First-principles data

Fe(110) [Im-3m]/NbP(001) [I4₁md] junction / r²SCAN+rVV10 / interface separation energy 4.51 J/m²
I-42d CaGeN2(100) on R3m GeTe(11-20) / r²SCAN+rVV10 / interface separation energy 1.31 J/m² / shortest nearest-neighbour distance across the interface 1.89 angstrom / interface dipole potential -1.81 eV
interface between Pt(001) and orthorhombic perovskite-type CaSnO₃(001) / r²SCAN+rVV10 (remark: this method failed a lab check: a work of adhesion's change between two substrates) / work of interfacial separation per unit area 2.01 J/m² / effective work of adhesion min(W_sep, 2γ_metal) 2.01 J/m² / equilibrium contact angle 101 degrees
YSi₂(103) [I4₁/amd]/NbP(103) [I4₁md] junction / r²SCAN+rVV10 / interface separation energy 1.97 J/m² / shortest nearest-neighbour distance across the interface 2.30 angstrom / work function of YSi₂ minus that of NbP -0.68 eV
InS(010) [Pnnm]/Bi₂O₂Te(101) [I4/mmm] junction / r²SCAN+rVV10 / interface separation energy 0.304 J/m² / shortest nearest-neighbour distance across the interface 3.12 angstrom / interface dipole potential 0.828 eV
Ni₃Ge(110) [Pm-3m]/Ba₂ZrO₄(001) [I4/mmm] junction / r²SCAN+rVV10 (remark: this method failed a lab check: work of separation) / interface separation energy 1.58 J/m²
Immm Sr2PdO3(001) on I4/mmm Th2N2Te(103) / r²SCAN+rVV10 / interface separation energy 0.902 J/m² / shortest nearest-neighbour distance across the interface 2.45 angstrom / interface dipole potential -1.90 eV
RuTe₂(100) [Pa-3]/Ca₄Bi₂O(001) [I4/mmm] junction / r²SCAN+rVV10 / interface separation energy 0.775 J/m² / shortest nearest-neighbour distance across the interface 2.98 angstrom / interface dipole potential 1.19 eV
Bi₂Ir₂O₇(111) [Fd-3m]/La₂O₂Se(0001) [P-3m1] junction / r²SCAN+rVV10 (remark: this method failed a lab check: work of separation) / interface separation energy 1.15 J/m²
Pm-3m NdCd(110) on P63/mmc BN(0001) / r²SCAN+rVV10 (remark: this method failed a lab check: work of separation) / interface separation energy 0.313 J/m²
Ba₂ZrO₄(001) [I4/mmm]/CdTe(100) [F-43m] junction / r²SCAN+rVV10 / interface separation energy 0.624 J/m² / shortest nearest-neighbour distance across the interface 2.18 angstrom / interface dipole potential -2.35 eV
HfTe₂(0001) [P-3m1]/Al₂O₃(01-12) [R-3c] junction, fit 2 / r²SCAN+rVV10 (remark: this method failed a lab check: work of separation) / interface separation energy 0.384 J/m²
Pm-3m FeNi3(110) on P2/c NiWO4(120) / r²SCAN+rVV10 (remark: this method failed a lab check: work of separation) / interface separation energy 1.46 J/m²
R-3c AlF3(01-12) on P42/mnm Bi2MgO6(100) / r²SCAN+rVV10 / interface separation energy 1.48 J/m² / shortest nearest-neighbour distance across the interface 1.90 angstrom / interface dipole potential 2.74 eV
FeRh(110) [Pm-3m]/Xe(110) [Fm-3m] junction / r²SCAN+rVV10 (remark: this method failed a lab check: work of separation) / interface separation energy 0.204 J/m²
Mg₂Ge(110) [Fm-3m]/MoTe₂(0001) [P6₃/mmc] junction, fit 2 / r²SCAN+rVV10 / interface separation energy 0.369 J/m² / shortest nearest-neighbour distance across the interface 3.11 angstrom / interface dipole potential -0.100 eV
Al₂O₃(01-12) [R-3c]/TaBO₄(110) [I4₁/amd] junction / r²SCAN+rVV10 / interface separation energy 0.93 J/m² / shortest nearest-neighbour distance across the interface 1.85 angstrom / interface dipole potential -0.82 eV
Fd-3m ZrW2(111) on R-3c NdAlO3(0001), fit 3 / r²SCAN+rVV10 (remark: this method failed a lab check: work of separation) / interface separation energy 2.40 J/m²
interface between Ir(001) and bismite-type Bi₂O₃(010) / r²SCAN+rVV10 (remark: this method failed a lab check: a work of adhesion's change between two substrates) / work of interfacial separation per unit area 1.46 J/m² / effective work of adhesion min(W_sep, 2γ_metal) 1.46 J/m² / equilibrium contact angle 126 degrees
GaAs(110) [F-43m]/SiGe(110) [F-43m] junction / r²SCAN+rVV10 / interface separation energy 2.37 J/m² / shortest nearest-neighbour distance across the interface 2.38 angstrom / interface dipole potential -0.253 eV
TaN(11-20) [P-6m2]/C(0001) [P6₃/mmc] junction, fit 2 / r²SCAN+rVV10 / interface separation energy 1.00 J/m² / shortest nearest-neighbour distance across the interface 2.39 angstrom / work function of TaN minus that of C 0.368 eV
CuScS₂(11-20) [P3m1]/SiSe₂(100) [Ibam] junction / r²SCAN+rVV10 / interface separation energy 0.328 J/m² / shortest nearest-neighbour distance across the interface 2.92 angstrom / interface dipole potential 0.611 eV
GdScO₃(001) [Pnma]/KNiF₃(110) [Pm-3m] junction / r²SCAN+rVV10 / interface separation energy 2.36 J/m² / shortest nearest-neighbour distance across the interface 1.97 angstrom / interface dipole potential -0.41 eV
Fm-3m Au(110) on R-3m TlBiS2(10-14) / r²SCAN+rVV10 (remark: this method failed a lab check: work of separation) / interface separation energy 1.24 J/m²